First-principles data

intermetallic Mg3Au8 [C2/m] | r2SCAN meta-GGA | average Bader charge of Mg: 1.65 e | average Bader charge of Au: -0.62 e
Nb3SI3Br3Cl [P3m1] | r2SCAN+rVV10 | abs(C_Q) for S: 4.66 MHz | highest nuclear quadrupole resonance frequency of sulfur: 2.33 MHz | EFG tensor eigenvalue V_zz for I: -27.3 ×10²¹ V/m² | EFG asymmetry parameter η at the I site: 0.84 | abs(C_Q) for I: 454 MHz | highest nuclear quadrupole resonance frequency of iodine: 123 MHz
intermetallic MgPtNiZn [I-4m2] | DFT (PBEsol) | electronic density of states near the Fermi level (within about 0.2 eV): 0.305 states/eV per atom | Fermi-surface average of v_F: 7.904 10⁵ m/s | Voigt–Reuss–Hill shear modulus: 59.54 GPa | VRH Young's modulus: 157.7 GPa | c11: 204.3 GPa | c12: 111.9 GPa
scheelite-type scandium vanadate [I4_1/a] | HSE06 hybrid DFT | a: 4.848 angstrom | c: 10.65 angstrom | theoretical density: 4.241 g/cm^3 | average nearest-neighbor distance: 1.797 angstrom | average distance from Sc to its 8 nearest neighbors: 2.235 angstrom [experiment: ScVO4 (I41/amd): density = 3600 kg/m³]